Li₄Ni₃Mn₃O₁₀ (P1̄) | r2SCAN+rVV10 | total magnetic moment 0.00 μB per formula unit